First-principles data

DFT-HSE06 gives Zn4P6ON12 [I-43m] a theoretical E_g (direct) of 4.70 eV and a theoretical energy gap including spin-orbit interaction of 4.64 eV. DFT-r2SCAN gives Sr3(AsO4)2 (strontium orthoarsenate) [R-3m, #166] an average Bader volume per Sr atom of 16.4 Å^3, an average Bader volume per As atom of 7.4 Å^3 and an average Bader volume per O atom of 14.6 Å^3. DFT-r2SCAN gives MoNi2Pd5 [Pbam, #55] an unsigned quadrupole coupling constant (QCC) of Ni of 14.7 MHz and a max. NQR freq. (Ni) of 7.40 MHz. r²SCAN+SOC predicts that CB electrons in chalcopyrite zinc silicon diarsenide [I-42d, #122] has a Seebeck coefficient (1e+18 cm⁻³ doping, 900 K) of -677 uV/K, a Seebeck coefficient (1e+19 cm⁻³ doping, 900 K) of -480 uV/K, a Seebeck coefficient (1e+20 cm⁻³ doping, 900 K) of -289 uV/K and a Seebeck coefficient (1e+21 cm⁻³ doping, 900 K) of -131 uV/K. DFT-r2SCAN predicts that IrGe [P6_3/mmc, #194] has a Fermi-level DOS projected onto Ir 5d orbitals (per eV per Ir atom) of 0.37, a Fermi-level DOS projected onto Ge 4s orbitals (per eV per Ge atom) of 0.050 and a Fermi-level DOS projected onto Ge 4p orbitals (per eV per Ge atom) of 0.21. DD-RSH-CAM gives a lithium dopant on a magnesium site in NH4MgPO4·6H2O [Pmn2_1, #31] (remark: further charges may be stable) a charge-state transition level (+/0) referenced to the VBM of 3.37 eV, a charge-state transition level (+/0) under the CBM of 6.50 eV, a charge-state transition level (0/-) referenced to the VBM of 3.52 eV and a charge-state transition level (0/-) under the CBM of 6.34 eV. DFT-r2SCAN predicts that Hf3NbC2N2 [R-3m, #166] has an imaginary part of the interband dielectric function at 0.5 eV of 46, an imaginary part of the interband dielectric function at 0.75 eV of 40, an imaginary part of the interband dielectric function at 1 eV of 29, an imaginary part of the interband dielectric function at 1.25 eV of 12, an imaginary part of the interband dielectric function at 1.5 eV of 5.8 and an imaginary part of the interband dielectric function at 2 eV of 2.5. r²SCAN+SOC predicts that BaRh2Si9 [C2/c, #15] (remark: The undoped crystal's own electrons and holes change the coefficient by 10 μV/K or more up to 10¹⁹ per cm³ at 300 K, up to 10²⁰ at 600 K and up to 10²⁰ at 900 K, and the second set's often at heavier doping and lower temperature too. Those values hang on the gap, and on giving electrons and holes the same relaxation time. HSE06 gives these bands a gap of 0.33 eV) has a thermopower S (undoped, best-conducting direction, 300 K) of 271 uV/K, a thermopower S (undoped, best-conducting direction, 600 K) of 246 uV/K, a thermopower S (undoped, best-conducting direction, 900 K) of 225 uV/K, an undoped Seebeck coefficient along the second-best conducting direction at 300 K of -215 uV/K, an undoped Seebeck coefficient along the second-best conducting direction at 600 K of -165 uV/K and an undoped Seebeck coefficient along the second-best conducting direction at 900 K of -128 uV/K. r²SCAN+U gives ZnCo2F6 [P-31m, #162] (at T = 300 K) a phononic part of the thermal conductivity of 6.2 W/m·K, an isotope-pure lattice thermal conductivity (LTC) of 6.2 W/m·K, a lattice thermal conductivity κ_L for 100 nm grains of 4.7 W/m·K, a thermal diffusivity of the lattice of 2.0 mm²/s, a volumetric heat capacity at constant volume of 3.13 MJ/(m³ K) and a specific-heat-weighted anharmonic phonon linewidth in percent of frequency of 2.6. TPSS predicts that CsCl-type TiCu (in the TiRu lattice) has a density of states within about 0.2 eV of the Fermi energy of 0.732 states/eV per atom, a mean Fermi speed of 3.225 10⁵ m/s, a spin polarization P close to the Fermi level of -5.96 % and a highest spin moment of any atom of 0.610 μB. r²SCAN+rVV10 predicts that LiSnCl3 [R3c] has a formation enthalpy of -1.6 eV/atom. DFT-PBEsol predicts that the (01-11) face of TlAu3S2 [P-3m1, #164] has a specific surface energy of 0.2 J m⁻². DFT-HSE06 gives CuMg3Zn2 [Amm2, #38] (in the AgMg3Zn2 lattice) a minimum optical phonon frequency ω_min at the Γ point (imaginary modes negative) of 66.29 cm⁻¹. DFT-r2SCAN gives Pd2Au6Ga [P-1, #2] a 400–700 nm absorption cross section per volume of a sphere in water in the small-particle limit of 24 μm²/μm³ and a 700–1350 nm absorption cross section per volume of a sphere in water in the small-particle limit of 4.8 μm²/μm³. r²SCAN+SOC predicts that free holes in Ca4MgSi2N6 [Fddd, #70] has a Seebeck coefficient (1e+18 cm⁻³ doping, 300 K) of 671 uV/K, a Seebeck coefficient (1e+19 cm⁻³ doping, 300 K) of 473 uV/K, a Seebeck coefficient (1e+20 cm⁻³ doping, 300 K) of 276 uV/K and a Seebeck coefficient (1e+21 cm⁻³ doping, 300 K) of 83 uV/K. r²SCAN+rVV10 gives an InP(110) [F-43m]/Sb2Se3(100) [Pnma] stack an interfacial work of separation of 0.362 J m⁻², a minimum interfacial distance of 2.84 Å and an interfacial dipole shift of 0.753 eV. DFT-r2SCAN gives NiV2N3 [P6_3/mcm, #193] a largest atomic magnetic moment of 1.37 μB, a saturation magnetic polarisation J_s of 0.00 T, a Fermi-level spin polarization magnitude of 0.00 % and an E(lowest non-FM order) − E(FM) of -19 meV per magnetic atom. r²SCAN+rVV10 predicts that 1T-vanadium(IV) sulfide [P-3m1, #164] has an interlayer slip barrier per unit area of 3.11 meV/Å² and an interlayer slip barrier (harder-to-shear interface if there are two) of 3.11 meV/Å². r²SCAN+D3(BJ) predicts that a 2D sheet of ScTeSe4 [C2/m, #12] (2 monolayers) has an electron work function of 6.1 eV. DFT-r2SCAN predicts that Rb2MgGeTe4 [I-42m, #121] (-1.6% equibiaxial strain in (100)) (remark: without LO-TO splitting) has a highest-frequency Γ mode without LO–TO splitting of 272 cm⁻¹. r²SCAN+U+rVV10 gives Mn3In2F8 [C2/m] an indium electric field gradient (V_zz) of -6.88 ×10²¹ V/m², an EFG asymmetry parameter η at the In site of 0.05, an unsigned quadrupole coupling constant (QCC) of In of 128 MHz and a max. NQR freq. (In) of 21.4 MHz. r²SCAN+rVV10 gives a ScAlN2(010) [Pmc2_1] [wurtzite (10-10)]/CsCl(110) [Pm-3m] stack an interfacial work of separation of 0.58 J m⁻², a minimum interfacial distance of 2.72 Å and an interfacial dipole shift of 2.31 eV. DFT-r2SCAN gives Mn2Ga2Ge [C2/m, #12] a stiffness matrix element C46 of -7.8 GPa. HSE06+SOC gives Cu3VO4 (copper(I) orthovanadate) [I-42m, #121] a Seebeck coefficient S of the undoped material at 900 K of -585 uV/K.